Simulation summary

compound & symmetry & functional & result \\
\hline
triclinic C$_{10}$H$_{6}$BrNO$_{2}$ & P-1, No. 2 & r2SCAN+rVV10 & nearest neighbours (C–H) 1.08 Å; nearest neighbours (C–C) 1.22 Å; nearest neighbours (O–N) 1.23 Å; nearest neighbours (C–Br) 1.87 Å \\
rhombohedral LaMgPd$_{4}$Sn$_{2}$ & R-3m, No. 166 & r2SCAN & nearest neighbours (Mg–Pd) 2.63 Å; nearest neighbours (Pd–Sn) 2.69 Å; nearest neighbours (La–Pd) 3.18 Å \\
triclinic C$_{38}$H$_{34}$N$_{6}$ & P-1, No. 2 & r2SCAN+rVV10 & nearest neighbours (H–N) 1.01 Å; nearest neighbours (C–H) 1.08 Å; nearest neighbours (C–N) 1.29 Å; nearest neighbours (C–C) 1.37 Å \\
tetragonal ZrCrP & P4/nmm, No. 129 & r2SCAN & nearest neighbours (Cr–P) 2.49 Å; nearest neighbours (Zr–P) 2.69 Å \\
hexagonal Sr$_{3}$AuGa$_{3}$Ge$_{2}$ & P-62m, No. 189 & r2SCAN & nearest neighbours (Au–Ga) 2.86 Å; nearest neighbours (Ga–Ge) 2.87 Å; nearest neighbours (Sr–Au) 3.09 Å \\
NaTl2TmF6 & C2/m & r2SCAN & nearest neighbours (Tm–F) 2.13 Å; nearest neighbours (Na–F) 2.27 Å; nearest neighbours (Tl–F) 2.84 Å \\
InSb4Te7 & P-3m1 & r2SCAN+rVV10 & nearest neighbours (Sb–Te) 3.00 Å; nearest neighbours (In–Te) 3.07 Å \\
tetragonal Li$_{2}$MnPaSe$_{4}$ & I-4m2, No. 119 & r2SCAN & nearest neighbours (Mn–Se) 2.67 Å; nearest neighbours (Li–Se) 2.74 Å; nearest neighbours (Pa–Se) 2.80 Å \\
Rb3Ce2ZrS6 & C2/m & r2SCAN+rVV10 & nearest neighbours (Zr–S) 2.66 Å; nearest neighbours (Ce–S) 2.86 Å; nearest neighbours (Rb–S) 3.26 Å \\
hexagonal Laves phase VBe$_{2}$ & - & r2SCAN & nearest neighbours (Be–Be) 2.13 Å; nearest neighbours (V–Be) 2.54 Å \\
monoclinic Ca$_{2}$InSi & P2$_{1}$/m, No. 11 & r2SCAN & nearest neighbours (In–Si) 2.71 Å; nearest neighbours (Ca–Si) 3.15 Å \\
monoclinic La$_{6}$Si$_{2}$C & P2$_{1}$/c, No. 14 & r2SCAN & nearest neighbours (La–C) 2.59 Å; nearest neighbours (La–Si) 3.09 Å \\
tetragonal BaMg$_{2}$Ge & P4/nmm, No. 129 & r2SCAN & nearest neighbours (Mg–Ge) 2.81 Å; nearest neighbours (Ba–Ge) 3.45 Å \\
MgGeF4 & C2 & r2SCAN+rVV10 & nearest neighbours (Ge–F) 1.86 Å; nearest neighbours (Mg–F) 1.89 Å \\
orthorhombic Sc$_{6}$MnPd$_{5}$ & Immm, No. 71 & r2SCAN & nearest neighbours (Sc–Pd) 2.75 Å; nearest neighbours (Sc–Mn) 2.90 Å \\
monoclinic Sc(NO$_{3}$)$_{3}$ & P2$_{1}$/c, No. 14 & r2SCAN+rVV10 & nearest neighbours (N–O) 1.20 Å; nearest neighbours (Sc–O) 2.20 Å \\
trigonal Co$_{2}$PdTe$_{6}$ & P-31m, No. 162 & r2SCAN+rVV10 & nearest neighbours (Co–Te) 2.55 Å; nearest neighbours (Pd–Te) 2.69 Å \\
Na3SnAs3 & Cm & r2SCAN+rVV10 & nearest neighbours (As–As) 2.51 Å; nearest neighbours (Sn–As) 2.63 Å; nearest neighbours (Na–As) 2.94 Å \\
tetragonal Rb$_{3}$ZrF$_{8}$ & I-42m, No. 121 & r2SCAN & nearest neighbours (Zr–F) 2.07 Å; nearest neighbours (Rb–F) 2.77 Å \\
BaHf2O5 & C2/m & r2SCAN & nearest neighbours (Hf–O) 1.93 Å; nearest neighbours (Ba–O) 2.66 Å \\
antiperovskite Co$_{3}$SnC & - & r2SCAN & nearest neighbours (Co–C) 1.91 Å; nearest neighbours (Co–Sn) 2.70 Å \\
EuCd & Pm-3m & r2SCAN & nearest neighbours (Eu–Cd) 3.38 Å \\
tetragonal HfPd$_{6}$Ga & P4/mmm, No. 123 & r2SCAN & nearest neighbours (Pd–Ga) 2.77 Å; nearest neighbours (Pd–Pd) 2.78 Å; nearest neighbours (Hf–Pd) 2.79 Å \\
monoclinic Na$_{3}$ZrV$_{2}$S$_{6}$ & C2/m, No. 12 & r2SCAN & nearest neighbours (V–S) 2.49 Å; nearest neighbours (Zr–S) 2.55 Å; nearest neighbours (Na–S) 2.80 Å \\